First-principles data

Cu3 K1 Na2 Sb2 (R-3m, rhombohedral) was studied in HSE06, where its computed minimum direct band gap equals 1.12 eV. Ca3 Fe7 O13 (Cm, monoclinic) was studied in r²SCAN+U, where its computed minimum direct band gap equals 2.06 eV. F4 O1 Th1 Tl2 (Amm2, orthorhombic) was studied in HSE06, where its computed minimum direct band gap equals 3.54 eV. Within HSE06, calcium fluoride (Fm-3m, cubic) is found to have a computed minimum direct band gap of 9.80 eV. When CaF2 (Fm-3m) is measured, the smallest direct gap is 11.7 eV (fluorite, single crystal, Γ15-Γ1 interband transition, above exciton peak, reflection spectra). thallium metaborate (R32, rhombohedral) was studied in HSE06, where its computed minimum direct band gap equals 1.82 eV. Within HSE06+D3, Br2 Cl5 I1 (P1, triclinic) is found to have a computed minimum direct band gap of 2.79 eV and a mass density of 3.07 g cm⁻³. Within HSE06, Cu1 Ge1 In1 Se4 (I-4, tetragonal) is found to have a computed minimum direct band gap of 1.74 eV. Within HSE06, Ba2 F1 N1 (R-3m, rhombohedral) is found to have a computed minimum direct band gap of 1.95 eV and a mass density of 5.55 g cm⁻³.